First-principles data

| formula | space group | experiment | functional | average electronic contribution to the dielectric constant |
|---|---|---|---|---|
| BaNb2O6 | #51 | - | r2SCAN meta-GGA | 5.25 |
| Cu2MoTe4 | #121 | - | r²SCAN+rVV10 and r²SCAN | 12.26 |
| β-cristobalite O2Si | #227 | O2Si (amorphous): electronic permittivity 2.1 | r2SCAN meta-GGA | 2.01 |